Calculations on ZnRh2CaSr (space group Imm2, orthorhombic) with DFT-r2SCAN yield an E_hull of 30 meV per atom, an E_coh of 3.67 eV/atom, a DOS at EF of 0.39 per eV per atom, an unrenormalized Sommerfeld coefficient γ0 of 4.65 mJ/(mol K²) and a D_calc of 6.24 g/cm^3. Calculations on BaB2C2 (space group P4/mbm, tetragonal) with DFT-r2SCAN yield an E_hull of 32 meV per atom, an E_coh of 6.23 eV/atom, a DOS at EF of 0.04 per eV per atom, an unrenormalized Sommerfeld coefficient γ0 of 0.50 mJ/(mol K²) and a D_calc of 4.57 g/cm^3. With DFT-r2SCAN, we obtain for CuPdV (space group P4/nmm, tetragonal) an E_hull of 43 meV per atom, an E_coh of 4.35 eV/atom, a DOS at EF of 0.57 per eV per atom, an unrenormalized Sommerfeld coefficient γ0 of 4.02 mJ/(mol K²) and a D_calc of 9.20 g/cm^3. With DFT-r2SCAN, we obtain for ErPdP (space group Pnma) an E_hull of 0.0 meV per atom, a DOS at EF of 0.02 per eV per atom, an unrenormalized Sommerfeld coefficient γ0 of 0.15 mJ/(mol K²) and a D_calc of 9.67 g/cm^3. With DFT-r2SCAN, we obtain for BiIn4Mg3 (space group C2/m, monoclinic) an E_hull of 93 meV per atom, an E_coh of 2.20 eV/atom, a DOS at EF of 0.43 per eV per atom, an unrenormalized Sommerfeld coefficient γ0 of 8.16 mJ/(mol K²), a D_calc of 6.25 g/cm^3 and a SOC-corrected formation energy of -0.063 eV/atom. With DFT-r2SCAN, we obtain for Zn2CuNi (space group P4/mmm, tetragonal) an E_hull of 9 meV per atom, an E_coh of 3.05 eV/atom, a DOS at EF of 0.40 per eV per atom, an unrenormalized Sommerfeld coefficient γ0 of 3.76 mJ/(mol K²) and a D_calc of 8.73 g/cm^3. With DFT-r2SCAN, we obtain for GaCo3Gd3 (space group Cmcm, orthorhombic) an E_hull of 52 meV per atom, an E_coh of 4.37 eV/atom, a DOS at EF of 0.67 per eV per atom, an unrenormalized Sommerfeld coefficient γ0 of 11.13 mJ/(mol K²) and a D_calc of 8.64 g/cm^3. With DFT-r2SCAN, we obtain for Y2Ir2Si2C (space group C2/m) an E_hull of 93 meV per atom, an E_coh of 6.54 eV/atom, a DOS at EF of 0.40 per eV per atom, an unrenormalized Sommerfeld coefficient γ0 of 6.65 mJ/(mol K²), a D_calc of 8.95 g/cm^3 and a SOC-corrected formation energy of -0.901 eV/atom. With DFT-r2SCAN, we obtain for PtCrV2N (space group P4/mmm, tetragonal) an E_hull of 57 meV per atom, an E_coh of 5.45 eV/atom, a DOS at EF of 0.69 per eV per atom, an unrenormalized Sommerfeld coefficient γ0 of 8.10 mJ/(mol K²), a D_calc of 9.87 g/cm^3 and a SOC-corrected formation energy of -0.788 eV/atom. With DFT-r2SCAN, we obtain for Sc4SiS3 (space group I4/mmm, tetragonal) an E_hull of 0.0 meV per atom, an E_coh of 5.52 eV/atom, a DOS at EF of 0.37 per eV per atom, an unrenormalized Sommerfeld coefficient γ0 of 6.96 mJ/(mol K²) and a D_calc of 3.43 g/cm^3. Calculations on Co5Mn (space group Cmmm, orthorhombic) with DFT-r2SCAN yield an E_hull of 76 meV per atom, an E_coh of 4.48 eV/atom, a DOS at EF of 0.67 per eV per atom, an unrenormalized Sommerfeld coefficient γ0 of 9.54 mJ/(mol K²) and a D_calc of 8.55 g/cm^3. Calculations on ZnPd3La2Sb4 (space group P-4m2, tetragonal) with DFT-r2SCAN yield an E_hull of 69 meV per atom, an E_coh of 4.03 eV/atom, a DOS at EF of 0.27 per eV per atom, an unrenormalized Sommerfeld coefficient γ0 of 6.3 mJ/(mol K²), a D_calc of 8.26 g/cm^3 and a SOC-corrected formation energy of -0.842 eV/atom. With DFT-r2SCAN, we obtain for Ni9MnY2 (space group P4/mmm, tetragonal) an E_hull of 181 meV per atom, an E_coh of 4.58 eV/atom, a DOS at EF of 0.68 per eV per atom, an unrenormalized Sommerfeld coefficient γ0 of 19.1 mJ/(mol K²) and a D_calc of 8.04 g/cm^3. With DFT-r2SCAN, we obtain for V5NiPd4 (space group P4/mmm) an E_hull of 56 meV per atom, an E_coh of 4.64 eV/atom, a DOS at EF of 0.91 per eV per atom, an unrenormalized Sommerfeld coefficient γ0 of 21.4 mJ/(mol K²) and a D_calc of 8.92 g/cm^3. With DFT-r2SCAN, we obtain for SnGa4Mg5 (space group P4/mmm, tetragonal) an E_hull of 84 meV per atom, an E_coh of 2.43 eV/atom, a DOS at EF of 0.34 per eV per atom, an unrenormalized Sommerfeld coefficient γ0 of 8.1 mJ/(mol K²), a D_calc of 4.41 g/cm^3 and a SOC-corrected formation energy of -0.108 eV/atom. With DFT-r2SCAN, we obtain for Rh3Pt (space group Pm-3m) an E_hull of 3 meV per atom, an E_coh of 5.52 eV/atom, a DOS at EF of 1.47 per eV per atom, an unrenormalized Sommerfeld coefficient γ0 of 13.88 mJ/(mol K²), a D_calc of 14.83 g/cm^3 and a SOC-corrected formation energy of -0.026 eV/atom. Calculations on Ir3MgB2 (space group P6/mmm, hexagonal) with DFT-r2SCAN yield an E_hull of 10 meV per atom, an E_coh of 6.33 eV/atom, a DOS at EF of 0.17 per eV per atom, an unrenormalized Sommerfeld coefficient γ0 of 2.34 mJ/(mol K²), a D_calc of 13.44 g/cm^3 and a SOC-corrected formation energy of -0.405 eV/atom. Calculations on GaZn2La3 (space group P4/mmm, tetragonal) with DFT-r2SCAN yield an E_hull of 32 meV per atom, an E_coh of 3.35 eV/atom, a DOS at EF of 0.97 per eV per atom, an unrenormalized Sommerfeld coefficient γ0 of 13.80 mJ/(mol K²) and a D_calc of 6.42 g/cm^3. Calculations on In5HfY4 (space group P4/mmm, tetragonal) with DFT-r2SCAN yield an E_hull of 77 meV per atom, an E_coh of 3.97 eV/atom, a DOS at EF of 0.44 per eV per atom, an unrenormalized Sommerfeld coefficient γ0 of 10.4 mJ/(mol K²), a D_calc of 7.22 g/cm^3 and a SOC-corrected formation energy of -0.491 eV/atom. Calculations on Zr2FeGa3 (space group P63/mmc) with DFT-r2SCAN yield an E_hull of 57 meV per atom, an E_coh of 4.61 eV/atom, a DOS at EF of 0.50 per eV per atom, an unrenormalized Sommerfeld coefficient γ0 of 7.14 mJ/(mol K²) and a D_calc of 7.52 g/cm^3. Calculations on ZnIr4Sc3 (space group P4/mmm, tetragonal) with DFT-r2SCAN yield an E_hull of 3 meV per atom, an E_coh of 6.17 eV/atom, a DOS at EF of 0.26 per eV per atom, an unrenormalized Sommerfeld coefficient γ0 of 4.80 mJ/(mol K²), a D_calc of 12.76 g/cm^3 and a SOC-corrected formation energy of -0.893 eV/atom. With r2SCAN+rVV10, we obtain for CuGdRbS3 (space group Cmcm, orthorhombic) an E_hull of 61 meV per atom, an E_coh of 4.55 eV/atom, a DOS at EF of 0.48 per eV per atom, an unrenormalized Sommerfeld coefficient γ0 of 6.84 mJ/(mol K²) and a D_calc of 4.50 g/cm^3. With DFT-r2SCAN, we obtain for Cu5Pt2Pd2 (space group P-1, triclinic) an E_hull of 27 meV per atom, an E_coh of 4.46 eV/atom, a DOS at EF of 0.41 per eV per atom, an unrenormalized Sommerfeld coefficient γ0 of 8.73 mJ/(mol K²), a D_calc of 12.84 g/cm^3 and a SOC-corrected formation energy of -0.117 eV/atom. Calculations on Pd7Mg4Si6 (space group Im-3m, cubic) with DFT-r2SCAN yield an E_hull of 0.0 meV per atom, an E_coh of 4.34 eV/atom, a DOS at EF of 0.20 per eV per atom, an unrenormalized Sommerfeld coefficient γ0 of 8.0 mJ/(mol K²) and a D_calc of 6.44 g/cm^3.